First-principles data

- Ba3SrHf4O12 [Im-3m]: r²SCAN total magnetic moment 0.00 μB per formula unit
- tetragonal W4LaB4 [P4_2/n, no. 86]: r²SCAN total magnetic moment 0.00 μB per formula unit
- orthorhombic perovskite calcium zirconate: HSE total magnetic moment 0.00 μB per formula unit
- tetragonal ZrFe2BaO6 [P4/mmm, no. 123]: HSE03 (remark: another spin order may be lower) total magnetic moment 9.98 μB per formula unit
- rhombohedral Pt2CsS3 [R-3m, no. 166]: r²SCAN total magnetic moment 0.00 μB per formula unit
- M-fergusonite lutetium niobate: r²SCAN total magnetic moment 0.00 μB per formula unit
- TaCo2Al2 [Fmmm]: HSE (remark: another spin order may be lower) total magnetic moment 3.28 μB per formula unit
- CoCuPt8 [Cmmm]: r²SCAN (remark: another spin order may be lower) total magnetic moment 4.19 μB per formula unit
- tetragonal Zn3Co4Mg [P4/mmm, no. 123]: HSE (remark: another spin order may be lower) total magnetic moment 7.05 μB per formula unit
- NbRuSi [Ima2]: r²SCAN total magnetic moment 0.00 μB per formula unit
- La3Dy3Cu2Si2S14 [P3]: r2SCAN+rVV10 (remark: 4f moments left out) total magnetic moment 0.00 μB per formula unit
- VCrP2Se8 [C2]: rVV10 (remark: another spin order may be lower) total magnetic moment 4.83 μB per formula unit